DFT results

| Crystal | Symmetry | Functional | Cell volume V [Å³] | Number of formula units Z |
|---|---|---|---|---|
| Cd8S4Se3Te | P3m1 | MACE-MPA-0 (machine-learned potential) | 463.4 | 1 |